Calculated properties

Ti2NbWC3 [Cm] / PBEsol / unit cell volume 159.6 Å³ / number of formula units Z 2